First-principles data

cubic SrPbFeTaO6 in F-43m / PET-OMat-S (machine-learned potential) (remark: not the ground state) / volume of the conventional unit cell 504.0 Å³ / number of formula units Z 4
orthorhombic Rb3NbO4 in Imm2 / DFT (LDA) / volume of the conventional unit cell 335.5 Å³ / number of formula units Z 2 / volume per atom 20.97 Å³
Mg2Cd3S3Te2 in R3m / DFT-r2SCAN / volume of the conventional unit cell (hexagonal axes) 846.2 Å³ / number of formula units Z 3
orthorhombic Ag7Sn in Immm / MACE-MPA-0 (machine-learned potential) / volume of the conventional unit cell (16 atoms) 299.0 Å³
tetragonal Mg4CdS5 in I-4m2 / DFT-r2SCAN / volume of the conventional unit cell 462.5 Å³ / number of formula units Z 2
monoclinic InGa3AlP2As3 in Cm / DFT-r2SCAN / volume of the conventional unit cell 455.4 Å³ / number of formula units Z 2
tetragonal BaYMn2O5 in P4/nmm / r2SCAN+U / volume of the conventional unit cell 235.6 Å³ / number of formula units Z 2
Mg5Zn2O7 in C2/m / MACE-MPA-0+D3(BJ) (machine-learned potential) / volume of the conventional unit cell (Z = 2) 266.2 Å³
Sc4SbTeS2 in P2/m / r2SCAN-L / volume of the conventional unit cell (Z = 1) 169.3 Å³ / volume per atom 21.17 Å³
orthorhombic ordered NbW0.5Mo1.5 in Cmmm / DFT-r2SCAN / volume of the conventional unit cell (24 atoms) 392.6 Å³
tetragonal Zr4MoGa3 in I4/mcm / r2SCAN+SOC / volume of the conventional unit cell (32 atoms) 599.6 Å³ / volume per atom 18.74 Å³
Hf6NbC4N3 in R3m / DFT-r2SCAN / volume of the conventional unit cell (hexagonal axes) 504.1 Å³ / number of atoms in the cell 42 / volume per atom 12.00 Å³
LaYGa2Zn2 in P-3m1 / PET-OMat-S (machine-learned potential) / volume of the conventional unit cell 131.4 Å³ / number of formula units Z 1
tetragonal TaNS in P4/nmm / DFT-PBE / volume of the conventional unit cell (Z = 2) 76.87 Å³
tetragonal SrRh2GeP in I4mm / DFT-r2SCAN / volume of the conventional unit cell 191.5 Å³ / number of formula units Z 2
monoclinic BaSr3Au4Sn4 in C2/m / PET-MAD-S 1.6 (machine-learned potential) (remark: doubtful: it relaxed to a cell whose proportions differ from the given one's by over 8%) / volume of the conventional unit cell 706.3 Å³ / number of atoms in the cell 24 / volume per atom 29.43 Å³
tetragonal Ra4NpN5 in I4 / DFT-r2SCAN / volume of the conventional unit cell (20 atoms) 438.0 Å³ / volume per atom 21.90 Å³
trigonal MgPb2Zn3Se6 in P31m / DFT (LDA) / volume of the conventional unit cell (12 atoms) 316.8 Å³
tetragonal YNiLiSi2 in I-4m2 / DFT-PBEsol / volume of the conventional unit cell 151.6 Å³ / number of atoms in the cell 10
trigonal Zr3Ta2AlC2 in P3m1 / DFT-PBEsol / volume of the conventional unit cell 129.7 Å³ / number of atoms in the cell 8 / volume per atom 16.21 Å³
hexagonal AgLaF4 in P-6m2 / DFT-PBEsol / volume of the conventional unit cell (Z = 1) 77.65 Å³
rhombohedral CuPd4O8 in R3m / DFT-PBEsol / volume of the conventional unit cell (hexagonal axes) 475.5 Å³ / number of formula units Z 3
Mg3SbN in Pm-3m / DFT-HSE06 / volume of the conventional unit cell (5 atoms) 81.75 Å³
hexagonal LaGaO3 in P6_3/mmc / r2SCANh / volume of the conventional unit cell 140.8 Å³ / number of atoms in the cell 10
rocksalt YN in Fm-3m / MACE-MPA-0 (machine-learned potential) / volume of the conventional unit cell (8 atoms) 118.8 Å³
orthorhombic Ta4SiB5 in Cmcm / DFT-r2SCAN / volume of the conventional unit cell (40 atoms) 427.6 Å³
monoclinic Al5GaP3As3 in Cm / PET-MAD-S 1.6 (machine-learned potential) / volume of the conventional unit cell 519.9 Å³ / number of formula units Z 2
K2Li4BiAs in Pmm2 / Hartree-Fock / volume of the conventional unit cell (Z = 1) 229.2 Å³
NaCl-type HfC / DFT-PBEsol / volume of the conventional unit cell 98.38 Å³ / number of atoms in the cell 8
trigonal Ti8AlVC3N3 in P3m1 / PET-OMAD-S (machine-learned potential) / volume of the conventional unit cell 180.6 Å³ / number of atoms in the cell 16
tetragonal ErRh2CuB in P4/mmm / DFT-r2SCAN / volume of the conventional unit cell 70.65 Å³ / number of formula units Z 1
CaSiSeO6 in P312 / DFT-r2SCAN / volume of the conventional unit cell (Z = 1) 98.88 Å³